At the r²SCAN level, intermetallic V2Ni3Ga (space group Cmmm) shows an energy above hull of 69 meV/atom, a cohesive energy of 4.57 eV/atom, a states at Fermi level of 0.62 per eV per atom, an unenhanced Sommerfeld coefficient of 8.82 mJ/(mol K²) and a density of 7.95 g/cm³.